When NaSrCdBi [F-43m] is calculated with DFT (r2SCAN), the density is 5.77 g/cm³, the energy above competing phases is 134 meV/atom and the cohesive energy is 2.12 eV/atom.
When Li2AuCl3 [R-3m] is calculated with r2SCAN+rVV10, the density is 4.58 g/cm³, the energy above competing phases is 26 meV/atom and the cohesive energy is 3.34 eV/atom.
When Ti4CoGa5 [P4/mmm] is calculated with DFT (r2SCAN), the density is 6.76 g/cm³, the energy above competing phases is 57 meV/atom, the cohesive energy is 4.22 eV/atom and the states at Fermi level is 0.54 per eV per atom.
When MnVMoO6 [Pc] is calculated with DFT (r2SCAN), the density is 5.29 g/cm³, the energy above competing phases is 42 meV/atom, the cohesive energy is 5.67 eV/atom and the states at Fermi level is 0.04 per eV per atom.
We ran r2SCAN+rVV10 on CaNiBN [P4/nmm] and found that its density is 4.44 g/cm³, its energy above competing phases is -68 meV/atom, its cohesive energy is 5.57 eV/atom and its states at Fermi level is 0.12 per eV per atom. Experiment gives CaNiBN (P4/nmm) a density of 4.309 g/cm³ (tetragonal, from X-ray cell).
When In [I4/mmm] (at 0.5 GPa) is calculated with DFT-PBEsol, the density is 7.531 g/cm³, the mean distance to the nearest neighbour is 3.267 Å and the change in volume is -1.091 %. In the lab, In (face-centred tetragonal, I4/mmm) at ambient pressure shows a density of 7.31 g/cm³ (293 K).
When CuCrO4 [I-4] is calculated with r2SCAN+U, the density is 3.53 g/cm³.
We ran DFT (r2SCAN) on NiTi4S8 [F-43m] and found that its density is 3.52 g/cm³, its energy above competing phases is 13 meV/atom, its cohesive energy is 5.03 eV/atom and its states at Fermi level is 0.19 per eV per atom.
We ran DFT (r2SCAN) on Bi2HgF8 [C2/m] and found that its density is 8.46 g/cm³ and its cohesive energy is 3.41 eV/atom.
We ran DFT (r2SCAN) on CdAl2Se4 [Pmm2] and found that its density is 4.36 g/cm³, its energy above competing phases is 70 meV/atom and its cohesive energy is 3.53 eV/atom. Measurements on CdAl2Se4 (tetragonal, chalcopyrite type, I-4) find a density of 4.54 g/cm³ (calculated from X-ray cell).
When LaIrSi3 [I4mm] is calculated with DFT (r2SCAN), the density is 7.60 g/cm³, the energy above competing phases is -74 meV/atom, the cohesive energy is 5.91 eV/atom and the states at Fermi level is 0.31 per eV per atom.
When LaAgAl2 [R-3m] is calculated with DFT-PBEsol, the density is 6.05 g/cm³ and the states at Fermi level is 0.54 per eV per atom.
We ran DFT-PBE on Cs3Rh6Pb10 [R-3m] and found that its density is 7.53 g/cm³, its energy above competing phases is 15 meV/atom, its cohesive energy is 3.59 eV/atom and its states at Fermi level is 0.76 per eV per atom.
When Re2Al3Si [P4mm] is calculated with DFT-PBEsol, the density is 9.63 g/cm³ and the states at Fermi level is 0.93 per eV per atom.
We ran r2SCAN+rVV10 on Li3(OH)2I [Pmmn] and found that its density is 2.64 g/cm³, its energy above competing phases is 20 meV/atom and its cohesive energy is 3.68 eV/atom.
We ran DFT (r2SCAN) on HfVF6 [Fm-3m] and found that its density is 4.25 g/cm³, its energy above competing phases is 0 meV/atom and its cohesive energy is 5.73 eV/atom.
When Zr2Be3Si [P6/mmm] is calculated with DFT (r2SCAN), the density is 4.67 g/cm³, the energy above competing phases is 32 meV/atom, the cohesive energy is 5.08 eV/atom and the states at Fermi level is 0.38 per eV per atom.
When Mg2Hf5O12 [P-1] is calculated with DFT (r2SCAN), the density is 8.58 g/cm³, the energy above competing phases is 42 meV/atom and the cohesive energy is 7.23 eV/atom.
When Lu2Pt2In [P4/mbm] is calculated with DFT-PBE, the density is 13.28 g/cm³, the energy above competing phases is 21 meV/atom, the cohesive energy is 5.40 eV/atom and the states at Fermi level is 0.57 per eV per atom.
When GaF2 [Cmc21] is calculated with DFT (r2SCAN), the density is 4.35 g/cm³, the energy above competing phases is 146 meV/atom and the cohesive energy is 3.97 eV/atom.
When CaLaRh2P2 [Imm2] is calculated with DFT (r2SCAN), the density is 6.21 g/cm³, the energy above competing phases is 29 meV/atom and the states at Fermi level is 0.57 per eV per atom.
When NaCaBiCl6 [Imm2] is calculated with r2SCAN+rVV10, the density is 3.58 g/cm³ and the cohesive energy is 3.43 eV/atom.
We ran r2SCAN+rVV10 on Tl2HgSnTe4 [C222] and found that its density is 7.44 g/cm³ and its cohesive energy is 2.60 eV/atom.
When GdIr3BeB [P63/mmc] is calculated with DFT (r2SCAN), the density is 15.19 g/cm³, the energy above competing phases is 15 meV/atom, the cohesive energy is 6.63 eV/atom and the states at Fermi level is 0.27 per eV per atom.